Computed values

| formula | space group | system | functional | result | expt. |
|---|---|---|---|---|---|
| SrAg2Al | Pnma | - | r2SCAN | PDOS(E_F) of strontium 4d orbitals per eV per atom of Sr 0.37; PDOS(E_F) of silver 4d orbitals per eV per atom of Ag 0.041; PDOS(E_F) of aluminum 3p orbitals per eV per atom of Al 0.52 | - |
| Sr5PtIn2 | Pbam | - | r2SCAN | net spin moment μ_S from a spin-orbit calculation 0.73 μB per formula unit | - |
| Ca4PNSe | Cmcm | conduction electrons | HSE06+SOC | peak thermoelectric power factor per relaxation time at 900 K for a thermopower magnitude of 100 μV/K or more 14 ×10¹⁰ W/(m K² s) | - |
| Cs2Rb2HgSb2 | R-3m | - | r²SCAN+rVV10 | E above hull 1 meV per atom; atomisation energy per atom 1.93 eV atom⁻¹; theoretical density 4.15 g cm⁻³; ΔE_f with SOC -0.580 eV atom⁻¹ | - |
| monoclinic CuAl(10-1)/fluorite-type NiSi2(110) | - | - | r²SCAN+rVV10 | interfacial work of separation 2.03 J m-2; shortest nearest-neighbour distance across the interface 2.23 angstrom; Φ(film) − Φ(substrate) -0.171 eV | - |
| SrCaZnGa | F-43m | - | r2SCAN | average DOS within approximately ±0.2 eV of the Fermi level 0.590 states/eV per atom; isotropically averaged Drude plasma energy 5.074 eV; product of resistivity and electron mean free path, averaged over directions 13.68 10⁻¹⁶ Ω m² | - |
| LaB4 | P4/mbm | - | rev-vdW-DF2 | unit cell dimension a 7.295 angstrom; unit-cell parameter c 4.172 angstrom | a = 7.32, c = 4.181 Å (tetragonal) |
| C19H18ClNO | P-1 | - | r²SCAN+rVV10 | E above hull 174 meV per atom; atomisation energy per atom 5.05 eV atom⁻¹; theoretical density 1.41 g cm⁻³ | - |
| ZrS | I41md | W substituting for Zr, 1 in 18 | r²SCAN+D3(BJ)-ATM | calculated energy gap between occupied and unoccupied states 0.000 eV | - |
| Pd2AuZn3 | P4/mmm | +1.5% biaxial (001) strain at constant perpendicular cell length | HSE06 | lowest optical-branch frequency at the BZ center (negative for an imaginary mode) 54.34 1/cm | - |
| SrCa4Ag2 | P2_1/m | - | r2SCAN | average Sr Bader charge 1.17 e; average Ca Bader charge 1.03 e; average Ag Bader charge -2.64 e | - |
| Ho4BS3 | Cmmm | - | r2SCAN | bulk elastic modulus 96 GPa | - |
| open-framework Si (Si24) | Cmcm | at 600 K | r2SCAN | median mean free path Λ of thermal energy carriers 120 nm; thermal-conductivity-weighted median phonon group velocity 4.4 km s⁻¹; τ_median of heat-conducting phonons 26 ps | - |
| Sc2MnIr3Si4 | P-4m2 | - | r2SCAN | net magnetization 0.00 Bohr magnetons per atom | - |
| AgSnTeO6 | C2/c | - | r²SCAN and HSE06 | highest polar longitudinal optical phonon frequency 709 1/cm | - |
| CoSeO3·2H2O | P2_1/c | - | r²SCAN+U | separation of the two highest valence bands in the VBM spin channel 0.00 eV | - |